Q: What does r²SCAN with HSE06 band edges give for a F-on-O substitution (FO) in β-bismuth niobate (2i site at (0.46, 0.17, 0.86)) (remark: further charges may be stable)?
A: The (+/0) donor level above the valence band is 3.31 eV.

Task: estimate the DD-RSH-CAM result for the H interstitial (Hᵢ) in ZnMo₂O₇ in No. 4.
Answer: (+/0) donor level above the valence band 4.58 eV, (+/0) donor level below the conduction band 2.49 eV, (0/-) acceptor level above the valence band 6.96 eV and (0/-) acceptor level below the conduction band 0.10 eV

Q: What does DD-RSH-CAM give for a Zn-on-Te antisite defect (ZnTe) in ZnBe₃Te₄ in No. 215?
A: The (-/2-) double acceptor level above the valence band is 2.75 eV and the (-/2-) double acceptor level below the conduction band is 0.25 eV.

Task: estimate the DD-RSH-CAM result for an Al-on-Zr substitution (AlZr) in o-zirconium(IV) nitride (Wyckoff position 4c at (0.07, 0.25, 0.12)).
Answer: (3+/-) transition level above the valence band 0.44 eV and (3+/-) transition level below the conduction band 1.52 eV

Q: What does HSE06 give for Al on Zn's site in Zn3Mo2O9 in P21/m (site 2a at 0 0 0) (remark: further charges may be stable)?
A: The (+/0) donor level above the valence band is 3.70 eV, the (+/0) donor level below the conduction band is 0.80 eV, the (0/-) acceptor level above the valence band is 4.14 eV and the (0/-) acceptor level below the conduction band is 0.35 eV.

Task: estimate the HSE06 result for a La-on-Zr substitution complexed with a Si-on-Zr substitution (LaZr–SiZr) in baddeleyite (zirconia) (remark: the host may rearrange around La_Zr–Si_Zr(+1)).
Answer: (+/0) donor level above the valence band 0.53 eV and (+/0) donor level below the conduction band 4.68 eV

Q: What does r²SCAN with HSE06 band edges give for O vacancy in CaWO4 in I41/a (remark: further charges may be stable)?
A: The (2+/+) double donor level above the valence band is 2.41 eV, the (2+/+) double donor level below the conduction band is 3.27 eV, the (+/0) donor level above the valence band is 3.63 eV and the (+/0) donor level below the conduction band is 2.06 eV.

Task: estimate the HSE06 result for a F vacancy (VF) in Sc₂CF₂ in No. 164.
Answer: (+/0) donor level above the valence band 1.83 eV and (+/0) donor level below the conduction band 0.02 eV

Task: estimate the HSE06 result for Sc on Si's site in 4H-SiC in P63mc (remark: at or just beyond a band edge in HSE06).
Answer: (+/0) donor level above the valence band -0.04 eV and (+/0) donor level below the conduction band 3.18 eV

Q: What does HSE06 give for a Zr vacancy (VZr) in half-Heusler ZrRhSb?
A: The (-/2-) double acceptor level above the valence band is 0.62 eV, the (-/2-) double acceptor level below the conduction band is 0.92 eV, the (2-/3-) triple acceptor level above the valence band is 0.63 eV, the (2-/3-) triple acceptor level below the conduction band is 0.91 eV, the (3-/4-) transition level above the valence band is 0.73 eV and the (3-/4-) transition level below the conduction band is 0.81 eV.

Q: What does r²SCAN with HSE06 band edges give for the H interstitial (Hᵢ) in Ag₂Ga₂Se₃S in No. 5?
A: The (+/-) transition level above the valence band is 1.41 eV and the (+/-) transition level below the conduction band is 0.24 eV.

Task: estimate the HSE06 result for a S-on-N substitution (SN) in MgZrN₂ in No. 141.
Answer: (+/0) donor level above the valence band 1.60 eV and (+/0) donor level below the conduction band 0.00 eV